First-principles data

With r2SCAN+rVV10, we obtain for Ba6AgP2 (P-31m) a distance to the convex hull of 64 meV per atom, a cohesive energy of 3.32 eV per atom, a density of states at the Fermi level of 0.57 per eV per atom, an unenhanced Sommerfeld coefficient γ of 12.06 mJ/(mol K²) and a mass density of 3.84 g/cm^3.
With r2SCAN, we obtain for Y6Ni2Ag (Immm) a distance to the convex hull of 13 meV per atom, a cohesive energy of 4.34 eV per atom, a density of states at the Fermi level of 1.06 per eV per atom, an unenhanced Sommerfeld coefficient γ of 22.59 mJ/(mol K²) and a mass density of 5.62 g/cm^3.
With r2SCAN, we obtain for CuGaGe (F-43m) a distance to the convex hull of 104 meV per atom, a cohesive energy of 3.51 eV per atom, a density of states at the Fermi level of 0.29 per eV per atom, an unenhanced Sommerfeld coefficient γ of 2.07 mJ/(mol K²) and a mass density of 7.00 g/cm^3.
Calculations on V2CrIr2CuAl2 (P-4m2) with r2SCAN yield a distance to the convex hull of 62 meV per atom, a cohesive energy of 5.31 eV per atom, a density of states at the Fermi level of 0.39 per eV per atom, an unenhanced Sommerfeld coefficient γ of 7.36 mJ/(mol K²), a mass density of 10.26 g/cm^3 and a DFT+SOC formation energy of -0.536 eV per atom.
With r2SCAN, we obtain for MgAu2Al (P4/mmm) a distance to the convex hull of 57 meV per atom, a cohesive energy of 3.51 eV per atom, a density of states at the Fermi level of 0.25 per eV per atom, an unenhanced Sommerfeld coefficient γ of 2.36 mJ/(mol K²), a mass density of 11.12 g/cm^3 and a DFT+SOC formation energy of -0.492 eV per atom.
Calculations on VFe4Au (F-43m) with r2SCAN yield a distance to the convex hull of 79 meV per atom, a cohesive energy of 4.48 eV per atom, a density of states at the Fermi level of 0.68 per eV per atom, an unenhanced Sommerfeld coefficient γ of 9.54 mJ/(mol K²), a mass density of 9.88 g/cm^3 and a DFT+SOC formation energy of -0.029 eV per atom.
Calculations on YPt4Ag (F-43m) with r2SCAN yield a distance to the convex hull of 0.0 meV per atom, a cohesive energy of 5.74 eV per atom, a density of states at the Fermi level of 0.79 per eV per atom, an unenhanced Sommerfeld coefficient γ of 11.16 mJ/(mol K²), a mass density of 15.24 g/cm^3 and a DFT+SOC formation energy of -0.765 eV per atom.
With r2SCAN+rVV10, we obtain for AgSb2TeSe3 (R-3m) a distance to the convex hull of 78 meV per atom, a cohesive energy of 2.91 eV per atom, a density of states at the Fermi level of 0.43 per eV per atom, an unenhanced Sommerfeld coefficient γ of 7.07 mJ/(mol K²), a mass density of 5.94 g/cm^3 and a DFT+SOC formation energy of -0.139 eV per atom.